First-principles data

Q: What does r2SCAN+rVV10 give for the (110) surface of Ca2SbF (Cmce) (ending in Sb over Ca, from the bulk band edges)?
A: The surface ionization potential (IP) is 3.6 eV.